Task: estimate the PW91 result for Mg2STe (P3m1).
Answer: unit cell volume 113.2 Å³ and number of atoms in the cell 4

Q: What does PBEsol give for Fe3C-type Pt3Si?
A: The cell volume V (Z = 4) is 233.6 Å³.

Task: estimate the r2SCAN result for Mg11Cu2Sb8 (P-1).
Answer: volume of the unit cell 1155 Å³, number of atoms in the cell 42 and volume per atom 27.49 Å³

Task: estimate the revPBE result for Li2Pt3B (P4_332).
Answer: volume of the conventional unit cell (24 atoms) 324.0 Å³

Task: estimate the MACE-MPA-0 (machine-learned potential) result for TaNbCo6 (Amm2).
Answer: conventional cell volume (16 atoms) 195.3 Å³

Task: estimate the PBEsol result for SiO2 (silicon dioxide) (I4/mmm).
Answer: conventional cell volume 423.5 Å³, number of formula units Z 8 and volume per atom 17.64 Å³

Task: estimate the N12 result for MgCu2GeTe4 (I-42m).
Answer: volume of the conventional unit cell (Z = 2) 448.4 Å³ and volume per atom 28.02 Å³

Task: estimate the r²SCAN+D4 result for PCl5 (C2/m).
Answer: unit cell volume (36 atoms) 910.8 Å³ and volume per atom 25.30 Å³